[r2SCAN+U] BiCr2GeO8 (Cmmm): volume-specific absorption cross-section σ_abs/V of a small sphere in H₂O (400–700 nm) = 5.9 μm²/μm³, volume-specific absorption cross-section σ_abs/V of a small sphere in H₂O (700–1350 nm) = 3.0 μm²/μm³
[r²SCAN] ScHf2NiIr2Al3 (Amm2): volume-specific absorption cross-section σ_abs/V of a small sphere in H₂O (400–700 nm) = 13 μm²/μm³, volume-specific absorption cross-section σ_abs/V of a small sphere in H₂O (700–1350 nm) = 5.0 μm²/μm³
[r²SCAN] MgHf3N4 (Pm-3m): volume-specific absorption cross-section σ_abs/V of a small sphere in H₂O (400–700 nm) = 48 μm²/μm³, volume-specific absorption cross-section σ_abs/V of a small sphere in H₂O (700–1350 nm) = 4.8 μm²/μm³
[r²SCAN] Sc2Pd7Au3 (Fmmm): volume-specific absorption cross-section σ_abs/V of a small sphere in H₂O (400–700 nm) = 13 μm²/μm³, volume-specific absorption cross-section σ_abs/V of a small sphere in H₂O (700–1350 nm) = 4.7 μm²/μm³
[r²SCAN] LaNiGa (Pnma): volume-specific absorption cross-section σ_abs/V of a small sphere in H₂O (400–700 nm) = 14 μm²/μm³, volume-specific absorption cross-section σ_abs/V of a small sphere in H₂O (700–1350 nm) = 5.8 μm²/μm³
[r²SCAN] Ca2Pt4Ga3Sb (P-4m2): volume-specific absorption cross-section σ_abs/V of a small sphere in H₂O (400–700 nm) = 25 μm²/μm³, volume-specific absorption cross-section σ_abs/V of a small sphere in H₂O (700–1350 nm) = 4.2 μm²/μm³
[r²SCAN] NiRh3B3 (R-3): volume-specific absorption cross-section σ_abs/V of a small sphere in H₂O (400–700 nm) = 16 μm²/μm³, volume-specific absorption cross-section σ_abs/V of a small sphere in H₂O (700–1350 nm) = 6.1 μm²/μm³
[r²SCAN] Ni2PdGe4 (R-3m): volume-specific absorption cross-section σ_abs/V of a small sphere in H₂O (400–700 nm) = 14 μm²/μm³, volume-specific absorption cross-section σ_abs/V of a small sphere in H₂O (700–1350 nm) = 5.0 μm²/μm³
[r²SCAN] BaNbRhAs2 (I-4m2): volume-specific absorption cross-section σ_abs/V of a small sphere in H₂O (400–700 nm) = 13 μm²/μm³, volume-specific absorption cross-section σ_abs/V of a small sphere in H₂O (700–1350 nm) = 5.6 μm²/μm³
[r²SCAN] Sr4GaSn3 (Pmm2): volume-specific absorption cross-section σ_abs/V of a small sphere in H₂O (400–700 nm) = 13 μm²/μm³, volume-specific absorption cross-section σ_abs/V of a small sphere in H₂O (700–1350 nm) = 5.3 μm²/μm³
[r²SCAN] Sr2Ir5Ga4 (Fmmm): volume-specific absorption cross-section σ_abs/V of a small sphere in H₂O (400–700 nm) = 22 μm²/μm³, volume-specific absorption cross-section σ_abs/V of a small sphere in H₂O (700–1350 nm) = 5.1 μm²/μm³
[r²SCAN] NiRh4ZnAl2 (P4/mmm): volume-specific absorption cross-section σ_abs/V of a small sphere in H₂O (400–700 nm) = 15 μm²/μm³, volume-specific absorption cross-section σ_abs/V of a small sphere in H₂O (700–1350 nm) = 4.3 μm²/μm³
[r2SCAN+rVV10] La5S7 (C2/m): volume-specific absorption cross-section σ_abs/V of a small sphere in H₂O (400–700 nm) = 1.8 μm²/μm³, volume-specific absorption cross-section σ_abs/V of a small sphere in H₂O (700–1350 nm) = 5.2 μm²/μm³
[r²SCAN] YNb2N4 (Cmcm): volume-specific absorption cross-section σ_abs/V of a small sphere in H₂O (400–700 nm) = 8.4 μm²/μm³, volume-specific absorption cross-section σ_abs/V of a small sphere in H₂O (700–1350 nm) = 6.3 μm²/μm³
[r²SCAN] Sc2Cu4Zn3 (C2/m): volume-specific absorption cross-section σ_abs/V of a small sphere in H₂O (400–700 nm) = 23 μm²/μm³, volume-specific absorption cross-section σ_abs/V of a small sphere in H₂O (700–1350 nm) = 5.0 μm²/μm³
[r²SCAN] La3Zn7Ga4 (C2/m): volume-specific absorption cross-section σ_abs/V of a small sphere in H₂O (400–700 nm) = 13 μm²/μm³, volume-specific absorption cross-section σ_abs/V of a small sphere in H₂O (700–1350 nm) = 3.7 μm²/μm³
[r²SCAN] TiTaPd2 (P4/mmm): volume-specific absorption cross-section σ_abs/V of a small sphere in H₂O (400–700 nm) = 18 μm²/μm³, volume-specific absorption cross-section σ_abs/V of a small sphere in H₂O (700–1350 nm) = 4.3 μm²/μm³
[r2SCAN+rVV10] Cs3Bi2 (C2/c): volume-specific absorption cross-section σ_abs/V of a small sphere in H₂O (400–700 nm) = 6.7 μm²/μm³, volume-specific absorption cross-section σ_abs/V of a small sphere in H₂O (700–1350 nm) = 3.0 μm²/μm³
[r²SCAN] Tm3Pt4 (R-3): volume-specific absorption cross-section σ_abs/V of a small sphere in H₂O (400–700 nm) = 17 μm²/μm³, volume-specific absorption cross-section σ_abs/V of a small sphere in H₂O (700–1350 nm) = 4.6 μm²/μm³
[r²SCAN] LuCo2Ge2 (I4/mmm): volume-specific absorption cross-section σ_abs/V of a small sphere in H₂O (400–700 nm) = 17 μm²/μm³, volume-specific absorption cross-section σ_abs/V of a small sphere in H₂O (700–1350 nm) = 6.4 μm²/μm³
[r²SCAN] VCo8 (I4/mmm): volume-specific absorption cross-section σ_abs/V of a small sphere in H₂O (400–700 nm) = 11 μm²/μm³, volume-specific absorption cross-section σ_abs/V of a small sphere in H₂O (700–1350 nm) = 3.4 μm²/μm³
[r²SCAN] Mo2GaC MAX phase: volume-specific absorption cross-section σ_abs/V of a small sphere in H₂O (400–700 nm) = 13 μm²/μm³, volume-specific absorption cross-section σ_abs/V of a small sphere in H₂O (700–1350 nm) = 4.4 μm²/μm³
[r²SCAN] FeRh2Cu (Fm-3m): volume-specific absorption cross-section σ_abs/V of a small sphere in H₂O (400–700 nm) = 11 μm²/μm³, volume-specific absorption cross-section σ_abs/V of a small sphere in H₂O (700–1350 nm) = 3.4 μm²/μm³
[r²SCAN] Sr3Au4In2Ga2 (P-3m1): volume-specific absorption cross-section σ_abs/V of a small sphere in H₂O (400–700 nm) = 25 μm²/μm³, volume-specific absorption cross-section σ_abs/V of a small sphere in H₂O (700–1350 nm) = 6.8 μm²/μm³
[r²SCAN] Hf4InGaC2 (P-6m2): volume-specific absorption cross-section σ_abs/V of a small sphere in H₂O (400–700 nm) = 15 μm²/μm³, volume-specific absorption cross-section σ_abs/V of a small sphere in H₂O (700–1350 nm) = 5.7 μm²/μm³
[r²SCAN] Mg2ZrZn9 (R-3m): volume-specific absorption cross-section σ_abs/V of a small sphere in H₂O (400–700 nm) = 9.1 μm²/μm³, volume-specific absorption cross-section σ_abs/V of a small sphere in H₂O (700–1350 nm) = 3.9 μm²/μm³
[r²SCAN] ZrPd3Ge2 (Pmc21): volume-specific absorption cross-section σ_abs/V of a small sphere in H₂O (400–700 nm) = 14 μm²/μm³, volume-specific absorption cross-section σ_abs/V of a small sphere in H₂O (700–1350 nm) = 5.7 μm²/μm³
[r²SCAN] Y5GaS5 (C2/m): volume-specific absorption cross-section σ_abs/V of a small sphere in H₂O (400–700 nm) = 12 μm²/μm³, volume-specific absorption cross-section σ_abs/V of a small sphere in H₂O (700–1350 nm) = 9.8 μm²/μm³
[r²SCAN] CaPt3Si2 (C2/m): volume-specific absorption cross-section σ_abs/V of a small sphere in H₂O (400–700 nm) = 20 μm²/μm³, volume-specific absorption cross-section σ_abs/V of a small sphere in H₂O (700–1350 nm) = 5.1 μm²/μm³
[r²SCAN] Cu4ZnIn (F-43m): volume-specific absorption cross-section σ_abs/V of a small sphere in H₂O (400–700 nm) = 15 μm²/μm³, volume-specific absorption cross-section σ_abs/V of a small sphere in H₂O (700–1350 nm) = 4.0 μm²/μm³
[r²SCAN] Sr3In2Ge4 (C2/m): volume-specific absorption cross-section σ_abs/V of a small sphere in H₂O (400–700 nm) = 9.8 μm²/μm³, volume-specific absorption cross-section σ_abs/V of a small sphere in H₂O (700–1350 nm) = 2.8 μm²/μm³
[r2SCAN+rVV10] Ag3Te2Cl2 (C2/m): volume-specific absorption cross-section σ_abs/V of a small sphere in H₂O (400–700 nm) = 7.3 μm²/μm³, volume-specific absorption cross-section σ_abs/V of a small sphere in H₂O (700–1350 nm) = 11 μm²/μm³